Simulation summary

Formula & Space group & Method & Remark & Result \\
\hline
HfTi2Al2 & P4/mbm, #127 & r²SCAN & The state that began with all its spins parallel has lost its moments, and lies 38 meV per spin above this order in r2SCAN, which is far less than parallel spins do in the model. So its spins don't follow the model, and none of these values can be relied on & mean combined spin moment of each Ti atom and the polarization it induces 1.26 Bohr magnetons \\
MgRu2O6 & P42/mnm, #136 & r²SCAN & - & mean combined spin moment of each Ru atom and the polarization it induces 2.21 Bohr magnetons \\
MnVBr4 & P2/m & r2SCAN+U+rVV10 & - & mean combined spin moment of each Mn atom and the polarization it induces 5 Bohr magnetons; mean combined spin moment of each V atom and the polarization it induces 3 Bohr magnetons \\
Ca2CuRh3O8 & Cm & r2SCAN+U & - & mean combined spin moment of each Cu atom and the polarization it induces 1.2 Bohr magnetons \\
NaTiO2 & C2/m, #12 & r2SCAN+U & - & mean combined spin moment of each Ti atom and the polarization it induces 1 Bohr magnetons \\
ordered inverse spinel Li2FeCl4 & - & r2SCAN+U & - & mean combined spin moment of each Fe atom and the polarization it induces 4 Bohr magnetons \\
TlCr4VS8 & Cm, #8 & r²SCAN & - & mean combined spin moment of each V atom and the polarization it induces 2 Bohr magnetons \\
double perovskite Ba2ErRuO6 & - & r²SCAN & - & mean combined spin moment of each Ru atom and the polarization it induces 2.89 Bohr magnetons \\